## LuS4Ta (C2/c)
HSE12+SOC results
unit cell volume: 503.6 Å³
number of atoms in the cell: 24

## KMnSe2 (I-4m2)
DFT-r2SCAN results
unit cell volume (8 atoms): 213.7 Å³

## Mo2P3 (P63/mmc)
DFT-r2SCAN results
unit cell volume: 155.8 Å³
number of formula units Z: 2

## NO2ScSi (Imma)
DFT-PBEsol results
unit cell volume (Z = 4): 176.9 Å³

## Ca2Ti3O8 (P63mc)
DFT-r2SCAN results
unit cell volume (26 atoms): 331.0 Å³
volume per atom: 12.73 Å³

## O5TiW (I4mm)
vdW-DF-cx results
unit cell volume (Z = 2): 244.1 Å³

## TaNbC2 (P63/mmc)
DFT-r2SCAN results
unit cell volume: 89.20 Å³
number of atoms in the cell: 8
volume per atom: 11.15 Å³

## Li4N2Sr (I4_1/amd)
DFT-r2SCAN results
unit cell volume: 387.2 Å³
number of formula units Z: 4